CsLiTlBi in R3m by DFT (r2SCAN) -> unit cell volume (hexagonal axes) 453.3 Å³, number of atoms in the cell 12